Computed values

formula; space group; functional; cell volume [Å³]; number of formula units Z; volume per atom [Å³]
MgSnO3; Pm-3m; PBE; 64.73; 1; 12.95